DFT results

r2SCAN gives Sr2Ir2GaSi (P4mm) a modulus of rigidity of 38.3 GPa, an E-modulus of 90.3 GPa, a Poisson's coefficient ν of 0.18, a theoretical density of 7.85 g/cm^3, an inverse volume compressibility of 31.7 GPa and an elastic anisotropy (universal index) of 3.2.
r²SCAN+U gives MoO(PO₄) (P4/n) a modulus of rigidity of 47 GPa and an E-modulus of 109 GPa.
r2SCAN predicts that Ti₂Pd₃Au₂ (C2/m) has a modulus of rigidity of 55.8 GPa, an E-modulus of 151 GPa, a Poisson's coefficient ν of 0.35, a theoretical density of 12.1 g/cm^3, an inverse volume compressibility of 167 GPa and an elastic anisotropy (universal index) of 1.1.
r2SCAN gives Rh4PtZn5 (P4/mmm) a modulus of rigidity of 81.8 GPa, an E-modulus of 216 GPa, a Poisson's coefficient ν of 0.32, a theoretical density of 11.5 g/cm^3, an inverse volume compressibility of 198 GPa and an elastic anisotropy (universal index) of 0.70.
r2SCAN predicts that La₂CuGe (P2₁/m) has a modulus of rigidity of 23.9 GPa, an E-modulus of 62.5 GPa, a Poisson's coefficient ν of 0.31, a theoretical density of 6.52 g/cm^3, an inverse volume compressibility of 53.2 GPa and an elastic anisotropy (universal index) of 0.45.
r²SCAN+rVV10 gives PtPaSe (P4/nmm) a modulus of rigidity of 46 GPa and an E-modulus of 122 GPa.
r2SCAN predicts that K₃MnH₅ (I4/mcm) has a modulus of rigidity of 11.8 GPa, an E-modulus of 28.6 GPa, a Poisson's coefficient ν of 0.21, a theoretical density of 1.79 g/cm^3, an inverse volume compressibility of 16.3 GPa and an elastic anisotropy (universal index) of 0.20.
r2SCAN predicts that TmMgAu (P-62m) has a modulus of rigidity of 26 GPa and an E-modulus of 71 GPa.
r²SCAN+rVV10 predicts that C₁₄H₈Cl₂O₂ (P2/c) has a modulus of rigidity of 5.7 GPa, an E-modulus of 14.9 GPa, a Poisson's coefficient ν of 0.31, a theoretical density of 1.65 g/cm^3, an inverse volume compressibility of 11.9 GPa and an elastic anisotropy (universal index) of 1.1.
r2SCAN gives Y3IrPd2Al3 (P-62m) a modulus of rigidity of 35.3 GPa, an E-modulus of 95.4 GPa, a Poisson's coefficient ν of 0.35, a theoretical density of 7.06 g/cm^3, an inverse volume compressibility of 105 GPa and an elastic anisotropy (universal index) of 0.20.
r²SCAN+U gives WMo₃O₆ (R3) a modulus of rigidity of 52 GPa and an E-modulus of 143 GPa.
r2SCAN gives YbPdGa2 (Cmcm) a modulus of rigidity of 36.0 GPa, an E-modulus of 95.2 GPa, a Poisson's coefficient ν of 0.32, a theoretical density of 9.49 g/cm^3, an inverse volume compressibility of 89.0 GPa and an elastic anisotropy (universal index) of 0.72.
r2SCAN predicts that LiPd (P-6m2) has a modulus of rigidity of 35.6 GPa, an E-modulus of 94.0 GPa, a Poisson's coefficient ν of 0.32, a theoretical density of 6.86 g/cm^3, an inverse volume compressibility of 85.1 GPa and an elastic anisotropy (universal index) of 1.0.
r2SCAN predicts that Mg₂PtCu₃ (R-3m) has a modulus of rigidity of 56.7 GPa, an E-modulus of 148 GPa, a Poisson's coefficient ν of 0.30, a theoretical density of 8.20 g/cm^3, an inverse volume compressibility of 124 GPa and an elastic anisotropy (universal index) of 0.42.
r²SCAN+rVV10 gives Tl₂BeSnTe₄ (I-42m) a modulus of rigidity of 15 GPa and an E-modulus of 39 GPa.
r2SCAN gives Ag₂Au₉Sn (P4/mmm) a modulus of rigidity of 10.3 GPa, an E-modulus of 30.1 GPa, a Poisson's coefficient ν of 0.46, a theoretical density of 16.2 g/cm^3, an inverse volume compressibility of 129 GPa and an elastic anisotropy (universal index) of 0.18.
r²SCAN+rVV10 predicts that PbSnSe₃ (P2₁/m) has a modulus of rigidity of 9 GPa and an E-modulus of 23 GPa.
r2SCAN predicts that YTiO₃F (C2/m) has a modulus of rigidity of 43 GPa and an E-modulus of 111 GPa.
r2SCAN gives LaPd₆Te₂ (I4mm) a modulus of rigidity of 23.3 GPa, an E-modulus of 64.6 GPa, a Poisson's coefficient ν of 0.38, a theoretical density of 9.35 g/cm^3, an inverse volume compressibility of 92.2 GPa and an elastic anisotropy (universal index) of 0.17.
r²SCAN+rVV10 predicts that Mg₃Al₂Se₆ (R3) has a modulus of rigidity of 17.1 GPa, an E-modulus of 44.6 GPa, a Poisson's coefficient ν of 0.30, a theoretical density of 3.48 g/cm^3, an inverse volume compressibility of 37.1 GPa and an elastic anisotropy (universal index) of 0.15.
r2SCAN gives NbVC (P3m1) a modulus of rigidity of 80.9 GPa, an E-modulus of 217 GPa, a Poisson's coefficient ν of 0.34, a theoretical density of 6.90 g/cm^3, an inverse volume compressibility of 228 GPa and an elastic anisotropy (universal index) of 4.5.
r2SCAN gives NdPdGa (Pnma) a modulus of rigidity of 22.5 GPa, an E-modulus of 62.5 GPa, a Poisson's coefficient ν of 0.39, a theoretical density of 8.50 g/cm^3, an inverse volume compressibility of 91.6 GPa and an elastic anisotropy (universal index) of 0.85.
r2SCAN gives Zn₂GeF₆ (P-31m) a modulus of rigidity of 26.4 GPa, an E-modulus of 71.9 GPa, a Poisson's coefficient ν of 0.36, a theoretical density of 4.58 g/cm^3, an inverse volume compressibility of 81.7 GPa and an elastic anisotropy (universal index) of 0.77.
r2SCAN predicts that CaPtGeO₆ (P-31c) has a modulus of rigidity of 56.0 GPa, an E-modulus of 145 GPa, a Poisson's coefficient ν of 0.30, a theoretical density of 6.00 g/cm^3, an inverse volume compressibility of 106 GPa and an elastic anisotropy (universal index) of 0.81.
r2SCAN gives HfS (I41md) a modulus of rigidity of 106 GPa, an E-modulus of 260 GPa, a Poisson's coefficient ν of 0.23, a theoretical density of 10.2 g/cm^3, an inverse volume compressibility of 161 GPa and an elastic anisotropy (universal index) of 0.18.
r2SCAN predicts that PrCo₂As₂ (I4/mmm) has a modulus of rigidity of 64.3 GPa, an E-modulus of 161 GPa, a Poisson's coefficient ν of 0.25, a theoretical density of 8.08 g/cm^3, an inverse volume compressibility of 104 GPa and an elastic anisotropy (universal index) of 1.0.
r2SCAN predicts that ScMn₂B₄ (Immm) has a modulus of rigidity of 193 GPa, an E-modulus of 438 GPa, a Poisson's coefficient ν of 0.14, a theoretical density of 5.12 g/cm^3, an inverse volume compressibility of 199 GPa and an elastic anisotropy (universal index) of 0.12.
r2SCAN predicts that LiIr (P-6m2) has a modulus of rigidity of 65.9 GPa, an E-modulus of 173 GPa, a Poisson's coefficient ν of 0.32, a theoretical density of 12.5 g/cm^3, an inverse volume compressibility of 141 GPa and an elastic anisotropy (universal index) of 4.0.
r²SCAN+rVV10 gives CuMgInTe₃ (I-42d) a modulus of rigidity of 18 GPa and an E-modulus of 47 GPa.
r2SCAN gives CuFeCr4Se4S4 (F-43m) a modulus of rigidity of 39.2 GPa, an E-modulus of 101 GPa, a Poisson's coefficient ν of 0.30, a theoretical density of 4.83 g/cm^3, an inverse volume compressibility of 82.7 GPa and an elastic anisotropy (universal index) of 0.10.
r2SCAN predicts that MgAuGa (P-62m) has a modulus of rigidity of 33.7 GPa, an E-modulus of 89.5 GPa, a Poisson's coefficient ν of 0.33, a theoretical density of 9.11 g/cm^3, an inverse volume compressibility of 80.1 GPa and an elastic anisotropy (universal index) of 1.3.
r2SCAN predicts that Li₃VO₄·6H₂O (R3) has a modulus of rigidity of 14.4 GPa, an E-modulus of 38.9 GPa, a Poisson's coefficient ν of 0.35, a theoretical density of 1.76 g/cm^3, an inverse volume compressibility of 43.3 GPa and an elastic anisotropy (universal index) of 0.42.